First-principles data

Q: What does v2-sregTM give for TaCoCu2 (Pmmn)?
A: The calculated bandgap is 0.00 eV.

Q: What does LDA give for Be3HgSe4 (P-43m)?
A: The directional harmonic mean hole mass ⟨1/m_h*⟩⁻¹ is 0.372 m0, the Hill shear modulus is 35.08 GPa, the aggregate Young's modulus Y (VRH) is 91.25 GPa, the C11 is 110.7 GPa and the C12 is 59.02 GPa.

Task: estimate the r²SCAN result for CuRh2Si (P4/mmm).
Answer: average interband dielectric loss factor ε″ over the 800–2500 nm band 24

Task: estimate the r²SCAN result for AsS3ScSe (P1) (same cell size and shape as GaAsS3Se).
Answer: wavenumber of the lowest-lying optical phonon at the Brillouin zone centre (negative if imaginary) 64.19 cm-1, ⟨ε_∞⟩ 6.395 and polarization-averaged long-wavelength refractive index 2.529

Q: What does r²SCAN give for Ga3TaZr4 (I4/mcm)?
A: The modulus of rigidity is 61.3 GPa, the Young's modulus E is 158 GPa, the lateral contraction ratio ν is 0.29, the theoretical density is 8.12 g/cm³, the bulk modulus is 126 GPa and the elastic anisotropy index Aᵁ is 0.48.

Task: estimate the PET-OMat-S (machine-learned potential) result for In_Sb in famatinite Cu3S4Sb (I-42m) (1 in every 4 substituted).
Answer: substitution energy E_sub -1.02 eV

Task: estimate the r2SCAN+D4 result for delafossite AgAlO2 (R-3m).
Answer: low-frequency dielectric constant 10.1

Q: What does r2SCAN+rVV10 give for Br2Cs2F4Os (Fmmm)?
A: The EFG V_zz (Cs) is 8.19 ×10²¹ V/m², the asymmetry parameter of the electric field gradient at Cs is 0.30, the absolute value of eQV_zz/h at the cesium nucleus is 0.680 MHz, the highest nuclear quadrupole resonance frequency of cesium is 0.144 MHz, the EFG V_zz (Br) is 36.4 ×10²¹ V/m² and the asymmetry parameter of the electric field gradient at Br is 0.21.

Task: estimate the r²SCAN result for V3FeAs4 (Pm).
Answer: log-log slope of magnetic moment versus volume 1.19 and bulk modulus 95.0 GPa

Task: estimate the r²SCAN result for Ga9La2Ru3 (Cmcm).
Answer: NN Ru–Ga separation 2.58 angstrom, closest Ga–Ga contact distance 2.65 angstrom and NN La–Ga separation 3.11 angstrom

Q: What does HSE06 give for a (10-10) film of AuCu5 (about 12 Å thick ({11-20} on the underlying hexagonal axes))?
A: The density of states within about 0.2 eV of the Fermi energy is 0.207 states/eV per atom.

Task: estimate the PBEsol result for GeSi (P-6m2).
Answer: relative energy vs. the sphalerite-type polymorph 7.55 meV/atom

Task: estimate the r²SCAN result for Co4Mg9Y11 (Cmmm).
Answer: bulk modulus B_0 48 GPa

Q: What does HSE06 with spin–orbit coupling give for electrons as charge carriers in O8RbV3 (P21/m)?
A: The thermoelectric power at 300 K and a carrier density of 1e+18 cm⁻³ is -644 uV/K, the thermoelectric power at 300 K and a carrier density of 1e+19 cm⁻³ is -446 uV/K, the thermoelectric power at 300 K and a carrier density of 1e+20 cm⁻³ is -248 uV/K and the thermoelectric power at 300 K and a carrier density of 1e+21 cm⁻³ is -68 uV/K.

Task: estimate the r2SCAN+D3(BJ) result for CuO8V3 (C2/m) ((010) plane strained biaxially by +0.5%).
Answer: density of states within about 0.4 eV of the Fermi energy 0.230 states/eV per atom, near-E_F spin polarization 16.29 % and maximum atom-resolved spin moment 0.791 Bohr magnetons

Q: What does r²SCAN give for Au4Ca3Sr3 (Amm2)?
A: The Sr 4d projected DOS at the Fermi level (states/eV per Sr atom) is 0.69, the Ca 3d projected DOS at the Fermi level (states/eV per Ca atom) is 0.63 and the Au 5d projected DOS at the Fermi level (states/eV per Au atom) is 0.045.

Q: What does r²SCAN give for GePd3Pt4 (I4/mmm)?
A: The Pd 4d projected DOS at the Fermi level (states/eV per Pd atom) is 1.28, the Pt 5d projected DOS at the Fermi level (states/eV per Pt atom) is 1.17, the Ge 4s projected DOS at the Fermi level (states/eV per Ge atom) is 0.13 and the Ge 4p projected DOS at the Fermi level (states/eV per Ge atom) is 0.13.

Q: What does r²SCAN give for GeNbPt (P-62m)?
A: The volume per atom is 16.1 A^3/atom.

Q: What does r²SCAN give for Bi2InO7Ta (Imma)?
A: The modulus of rigidity is 73.8 GPa, the Young's modulus E is 192 GPa, the lateral contraction ratio ν is 0.30, the theoretical density is 9.05 g/cm³, the bulk modulus is 161 GPa and the elastic anisotropy index Aᵁ is 0.20.

Q: What does r2SCAN+D3(BJ) give for GeSSe (Ima2)?
A: The theoretical density is 3.657 g/cm³, the average nearest-neighbor distance is 2.277 angstrom, the lattice parameter along the a axis is 5.985 angstrom, the unit-cell edge length b is 9.168 angstrom, the unit-cell parameter c is 6.079 angstrom and the ⟨d⟩ from the Ge site to its 4 NNs is 2.298 angstrom.
As measured, GeSSe (β) has a density of 3.6 g/cm³ (after shock compression).

Task: estimate the r²SCAN result for YScO3 (Pnma).
Answer: Fröhlich coupling constant α_h 3.2 and Fröhlich coupling constant α_e 4.8

Q: What does r²SCAN give for GeSiTa4 (P4/mcc)?
A: The free-carrier plasma energy without interband screening is 3.26 eV, the minimum Drude plasma frequency over polarization directions is 3.00 eV, the lowest bulk plasmon energy is 20.86 eV, the percentage of solar radiation absorbed by an opaque slab is 45 %, the daylight transmittance of a 10 nm film is 20 % and the width of the hyperbolic region is 0.00 eV.

Task: estimate the r²SCAN result for BiCCaFO4 (Pcca).
Answer: band gap pressure coefficient 103 meV/GPa, calculated hydrostatic deformation potential of the gap (dE_g/dlnV) -9.87 eV, calculated change in the smallest direct energy gap per unit volumetric strain -9.87 eV and bulk modulus 96.1 GPa

Q: What does r2SCAN+rVV10 give for O4SnZr (C2/c)?
A: The magnetization M is 0.00 μB/atom.